Calculated properties

| formula | symmetry | case | functional | result |
|---|---|---|---|---|
| CdSnPAs | R3m | - | LDA | N(E) within ~0.2 eV of E_F 0.114 states/eV per atom |
| SrAu2Zn2 | P4/nmm | - | PBEsol+D3(BJ) | N(E) within ~0.2 eV of E_F 0.456 states/eV per atom |
| PbSi4C4Sn | P3m1 | - | optB88-vdW | N(E) within ~0.2 eV of E_F 0.160 states/eV per atom |
| UV2 | Fd-3m | +1.5% axial strain in the [001] direction | r2SCAN | N(E) within ~0.2 eV of E_F 1.828 states/eV per atom; strain energy 1.844 meV/atom; stress along the uniaxial loading direction (positive for tension) 2.468 GPa |
| Ti3Ni4 | I4/mmm | - | PBEsol | N(E) within ~0.2 eV of E_F 1.074 states/eV per atom; Voigt–Reuss–Hill shear modulus 34.02 GPa; VRH Young's modulus 95.56 GPa; C11 176.3 GPa; C12 174.1 GPa; C13 132.6 GPa |
| NbCoNiAl | F-43m | - | PBEsol+SOC | N(E) within ~0.2 eV of E_F 0.994 states/eV per atom; maximum spin magnetic moment on a single atom 0.549 μB; magnitude of the largest atomic orbital magnetic moment 0.027 μB |
| Rh3NiAl6 | Amm2 | at 12 GPa | rev-vdW-DF2 | N(E) within ~0.2 eV of E_F 0.424 states/eV per atom |
| Al4N2PSb | Pm | +1.5% [001] uniaxial strain, lateral dimensions fixed | BLYP | N(E) within ~0.2 eV of E_F 0.120 states/eV per atom; strain energy 1.581 meV/atom; stress along the uniaxial loading direction (positive for tension) 2.120 GPa |
| TiTaRu4Al2 | P4/mmm | - | r2SCAN | N(E) within ~0.2 eV of E_F 0.605 states/eV per atom |
| Al4TaC5 | I4/m | - | MS0 | N(E) within ~0.2 eV of E_F 0.466 states/eV per atom |
| HfMoSi | P-62m | - | AM05 | N(E) within ~0.2 eV of E_F 1.015 states/eV per atom |
| FeIr3Ga2 | P4/mmm | (101) surface, 5.7 Å thick | HSE06 | N(E) within ~0.2 eV of E_F 0.267 states/eV per atom; near-E_F spin polarization -1.89 %; maximum spin magnetic moment on a single atom 3.646 μB |
| Zr4RuPd | P4/mmm | - | rev-vdW-DF2 | N(E) within ~0.2 eV of E_F 0.842 states/eV per atom |
| TiMoRu3Ni3 | P4mm | - | r2SCAN | N(E) within ~0.2 eV of E_F 0.714 states/eV per atom |
| Pt8Ag | I4/mmm | (100) surface, 20.2 Å film | HLE17 | N(E) within ~0.2 eV of E_F 1.285 states/eV per atom |
| TiPd3Zn2 | P4/mmm | - | PBEsol | N(E) within ~0.2 eV of E_F 0.544 states/eV per atom; near-E_F spin polarization -4.03 %; Voigt–Reuss–Hill shear modulus 60.43 GPa; VRH Young's modulus 162.0 GPa; C11 242.2 GPa; C12 106.5 GPa |
| Mo8Ru | I4/mmm | - | WC | N(E) within ~0.2 eV of E_F 0.963 states/eV per atom |
| Y2RuNiGe4 | Amm2 | - | vdW-DF2 | N(E) within ~0.2 eV of E_F 0.637 states/eV per atom |
| Ti2Ta3V3 | Immm | at 10 GPa | PBEsol | N(E) within ~0.2 eV of E_F 1.528 states/eV per atom |
| NbCu2 | I4/mmm | - | r2SCAN-L | N(E) within ~0.2 eV of E_F 0.737 states/eV per atom; avg. Fermi velocity v_F 5.538 10⁵ m/s |
| Li3TbBi2 | P-3m1 | - | PBEsol | N(E) within ~0.2 eV of E_F 1.280 states/eV per atom; near-E_F spin polarization -93.78 %; maximum spin magnetic moment on a single atom 5.796 μB |
| WB4 (tungsten tetraboride) | P63/mmc | - | HSE06 | N(E) within ~0.2 eV of E_F 0.086 states/eV per atom |
| Sr2Au | Pnnm | under biaxial strain of +2.4% in the (010) plane, other dimensions fixed | r2SCAN | N(E) within ~0.2 eV of E_F 0.595 states/eV per atom; strain energy 6.693 meV/atom; mean in-plane stress (negative in compression) 0.993 GPa |
| CaLaMg4 | Imm2 | at the lattice parameters of CaLaIn4 | PBEsol | N(E) within ~0.2 eV of E_F 1.117 states/eV per atom |